Computed values

Compound  Symmetry  Theory  Result
SC16 gallium(III) arsenide  -  PBEsol+D3(BJ)  volume of the conventional unit cell (16 atoms) 320.9 Å³
ScSbSe2Te  No. 160  PBE+D3(BJ)  unit cell volume (hexagonal axes) 398.8 Å³; number of formula units Z 3
AuSn2GeTe4  P2/m  r2SCAN+rVV10  unit cell volume (8 atoms) 220.7 Å³
Ti2CO  No. 166  DFT (r2SCAN)  cell volume (hexagonal axes, 12 atoms) 119.8 Å³
MgCd3Se2Te2  P3m1  DFT-PBEsol  unit cell volume 247.9 Å³; number of formula units Z 1
FeAlSb6  C2/m  r2SCAN+rVV10  volume of the conventional unit cell (Z = 4) 833.0 Å³
molybdenum monocarbide (MoC)  No. 221  DFT (r2SCAN)  unit-cell volume (Z = 3) 74.04 Å³
YTe2  No. 129  DFT-PBEsol  cell volume (6 atoms) 167.9 Å³
Al5Bi2As2Sb  No. 160  hybrid DFT (HSE06)  unit-cell volume (hexagonal axes, Z = 3) 829.3 Å³; volume per atom 27.64 Å³
Zr3STe5  P3m1  r2SCAN+D3(BJ)  unit cell volume 265.0 Å³; number of formula units Z 1
Mg2Cd3Te5  No. 119  hybrid DFT (HSE06)  volume of the conventional unit cell 693.8 Å³; number of atoms in the cell 20
ZrNb5Au2  No. 115  DFT (r2SCAN)  conventional cell volume 145.8 Å³; number of atoms in the cell 8; volume per atom 18.22 Å³
Ti4PdZn  P4/mmm  DFT (r2SCAN)  unit-cell volume (Z = 1) 95.92 Å³
ZrTiSi2O8  No. 21  PET-MAD-S 1.6 (machine-learned potential)  conventional cell volume 256.6 Å³; number of formula units Z 2
TiSO5  Pnma  DFT-PBE  unit-cell volume (Z = 4) 396.4 Å³; volume per atom 14.16 Å³
RbNaS  P4/nmm  PBEsol+D3(BJ)  volume of the unit cell (Z = 2) 153.1 Å³; volume per atom 25.51 Å³
AlGa2PSb2  No. 119  SevenNet-l3i5 (machine-learned potential)  conventional cell volume 318.2 Å³; number of atoms in the cell 12
aluminium monoxide (AlO)  No. 139  MACE-MPA-0+D3(BJ) (machine-learned potential)  volume of the conventional unit cell 98.76 Å³; number of atoms in the cell 8; volume per atom 12.35 Å³
In2Ga2STe5  No. 8  DFT-PBEsol  conventional cell volume (20 atoms) 624.4 Å³; volume per atom 31.22 Å³
calcium telluride (CaTe)  No. 194  MACE-MPA-0 (machine-learned potential)  conventional cell volume 160.6 Å³; number of formula units Z 2
Hg2TeSe  No. 115  PET-OMAD-S (machine-learned potential)  cell volume V (4 atoms) 126.9 Å³
Fr6H2Br3Cl  No. 8  PBE0+SOC  unit cell volume (Z = 2) 1095 Å³
La2IrGa  No. 11  DFT (r2SCAN)  volume of the unit cell (Z = 2) 210.5 Å³; volume per atom 26.31 Å³
ZrRuSi  P4/nmm  MACE-MPA-0 (machine-learned potential)  unit cell volume (6 atoms) 104.4 Å³
HfTiN2O  No. 107  DFT (r2SCAN)  cell volume V (10 atoms) 156.8 Å³
vacancy-ordered double perovskite cesium hexachlorotellurate  -  DFT (r2SCAN)  unit cell volume (36 atoms) 1176 Å³
beta-germanium(IV) nitride  No. 176  DFT (LDA)  unit cell volume (14 atoms) 172.6 Å³; volume per atom 12.33 Å³
NbWCo6  No. 25  MACE-MPA-0 (machine-learned potential)  conventional cell volume (8 atoms) 95.87 Å³
AlB2-type magnesium diboride  No. 191  PET-OMAD-S (machine-learned potential)  volume of the conventional unit cell (Z = 1) 28.44 Å³
rock-salt thorium mononitride  -  PET-OMat-S (machine-learned potential)  cell volume (Z = 4) 138.4 Å³
Tl2AgCu2F7  No. 139  r2SCAN+U  cell volume V 359.8 Å³; number of formula units Z 2
Na2TaNbO6  No. 123  optB88-vdW  cell volume 125.2 Å³; number of formula units Z 1